Simulation summary

CdIr2Te4 [No. 227] was studied in r2SCAN+rVV10, where its volume of the unit cell equals 1483 Å³, its number of atoms in the cell equals 56 and its volume per atom equals 26.49 Å³.